Computed values

| compound | symmetry | theory | result |
|---|---|---|---|
| CsKSeF₆ | #149 | r2SCAN | unit cell volume 203.4 Å³; number of formula units Z 1 |
| NaPt₂S₃ | #166 | PBEsol | volume of the unit cell (hexagonal axes) 733.1 Å³; number of atoms in the cell 36; volume per atom 20.36 Å³ |
| hcp Ar | P63/mmc | HSE06+D3 | conventional cell volume 84.96 Å³; number of atoms in the cell 2 |
| Sc₂CoPt₃Ag₂ | #69 | r2SCAN+rVV10 | conventional cell volume 505.6 Å³; number of formula units Z 4; volume per atom 15.80 Å³ |